Simulation summary

We ran r2SCAN on CuZn3Ga [Cmcm] and found that its cell volume is 285.6 Å³ and its number of formula units Z is 4.
When Pb2ZrSnO6 [P4mm] is calculated with LDA, the unit-cell volume (10 atoms) is 137.3 Å³.
When In2Al2P3As [Pm] is calculated with MACE-MPA-0 (machine-learned potential), the conventional cell volume is 193.0 Å³ and the number of atoms in the cell is 8.
We ran PBEsol on CuBS2 [I-42d] and found that its unit cell volume is 221.5 Å³ and its number of atoms in the cell is 16.
When zincblende GaSb [F-43m] is calculated with MACE-MPA-0+D3(BJ) (machine-learned potential), the volume of the conventional unit cell is 229.8 Å³ and the number of atoms in the cell is 8.
We ran PBEsol on CaSnSe3 [Pnma] and found that its volume of the unit cell is 506.0 Å³ and its number of formula units Z is 4.
We ran HSE06 on Pb6S3Se2Te [P3m1] and found that its unit-cell volume is 432.8 Å³ and its number of atoms in the cell is 12.
When AlGa5NP2As3 [Cm] is calculated with r2SCAN, the volume of the unit cell (24 atoms) is 468.7 Å³.
When LuBi3O6 [Ia-3] is calculated with r2SCAN, the cell volume (Z = 8) is 1300 Å³ and the volume per atom is 16.25 Å³.
We ran PBEsol on SnGeO4 [I-4m2] and found that its volume of the unit cell is 146.1 Å³, its number of atoms in the cell is 12 and its volume per atom is 12.17 Å³.
We ran PBE on TlCuTe [P4/nmm] and found that its unit cell volume (Z = 2) is 165.5 Å³.
We ran HSE12 on LiAgC2 [P-6m2] and found that its unit cell volume is 67.51 Å³ and its number of formula units Z is 1.